DFT results

We ran r²SCAN on Sr3In3Ga8 (space group Immm, no. 71) and found that its free-carrier plasma frequency is 4.29 eV, its √⟨v_F²⟩ is 7.14 ×10⁵ m/s, its bulk resistivity × electron mean free path is 20.6 ×10⁻¹⁶ Ω m², its smallest principal plasma frequency is 3.30 eV, its ωp,max is 4.87 eV and its resistivity × MFP along the best axis is 17.7 ×10⁻¹⁶ Ω m². We ran r²SCAN on BaAu2GaAl (space group P4/nmm, no. 129) and found that its free-carrier plasma frequency is 4.45 eV, its √⟨v_F²⟩ is 5.61 ×10⁵ m/s, its bulk resistivity × electron mean free path is 15.3 ×10⁻¹⁶ Ω m², its smallest principal plasma frequency is 3.09 eV, its ωp,max is 4.99 eV and its resistivity × MFP along the best axis is 12.0 ×10⁻¹⁶ Ω m². When Y3Mg3CuAg2 (space group P-62m, no. 189) is calculated with r²SCAN, the free-carrier plasma frequency is 3.83 eV, the √⟨v_F²⟩ is 4.04 ×10⁵ m/s, the bulk resistivity × electron mean free path is 14.9 ×10⁻¹⁶ Ω m², the smallest principal plasma frequency is 3.24 eV, the ωp,max is 4.81 eV and the resistivity × MFP along the best axis is 8.82 ×10⁻¹⁶ Ω m².